Calculated properties

At the a learned potential (on structures that it relaxed and DFT didn't) level, geikielite (MgTiO3) [R-3] (ion: Cu, by: interstitial, directions: 1) shows a MLIP migration barrier of interstitial Cu along the lowest-energy path of 1.85 eV.